- MgGa4Se7 (141) surface (No. 44): r2SCAN meta-GGA E_surf 0.41 J/m2
- Pr2BiO2 (001) surface (No. 139), terminated by a half-occupied layer of Bi, with Pr beneath: r2SCAN meta-GGA E_surf 1.00 J/m2
- trirutile ZnSb2O6 (201) surface: r2SCAN meta-GGA E_surf 1.41 J/m2
- Fe5Si3 (104) surface (No. 123): r2SCAN meta-GGA E_surf 1.81 J/m2
- ZrRuAl (P-62m), (10-10) surface, 14.7 Å film: DFT (PBEsol) E_surf 1.97 J/m2
- CaAlO(BO3) (No. 37), (130) surface, O-terminated, with Ca (out of CaB), B (out of CaB), O and 3 O beneath: r2SCAN meta-GGA E_surf 0.86 J/m2
- LaGa3 (001) surface (No. 12), 20.8 Å film: DFT-LDA (remark: doubtful: it includes the strain energy of another functional's geometry) E_surf 1.20 J/m2
- SrV4O10 (01-1) surface (No. 2), terminated by O (out of VO), with V (out of VO) and O beneath: r2SCAN+U E_surf 0.77 J/m2
- Zn2Sn2Sb3P (C2), (100) surface: r2SCAN meta-GGA E_surf 0.57 J/m2
- Hf2ZrC2 (10-1) surface (No. 12): r2SCAN meta-GGA E_surf 2.03 J/m2
- Ni7GeSi16 (Fm-3m), (331) surface, no spin: r2SCAN meta-GGA E_surf 1.00 J/m2
- BaY2Te4 (100) surface (No. 62): r2SCAN+rVV10 E_surf 0.54 J/m2